PdRb2F2Br2 (Pmm2) | PET-MAD-S 1.6 (machine-learned potential) (remark: without LO-TO splitting) | highest Γ-point phonon frequency 429 cm⁻¹
NbMgLiO4 (Imma) | r2SCANh (remark: without LO-TO splitting) | highest Γ-point phonon frequency 735 cm⁻¹